[r2SCAN+rVV10 with HSE06 band edges] 2D heterostructure lanthanum oxychloride/BiClTe (remark: this method failed a lab check: barrier for holes): valence band offset of the bottom layer with respect to the top layer = 2.11 eV
[r2SCAN+rVV10 with HSE06 band edges] 2D heterostructure germanium monosulfide/PtSSe (remark: this method failed a lab check: barrier for holes): valence band offset of the bottom layer with respect to the top layer = -0.442 eV
[r2SCAN+rVV10 with HSE06 band edges] 2D heterostructure PtTeSe/PtSSe (remark: this method failed a lab check: barrier for holes): valence band offset of the bottom layer with respect to the top layer = -0.434 eV
[r2SCAN+rVV10 with HSE06 band edges] 2D heterostructure zirconium disulfide/MoxW1−xSe2 (x = 0.5) (remark: this method failed a lab check: barrier for holes): valence band offset of the bottom layer with respect to the top layer = 1.483 eV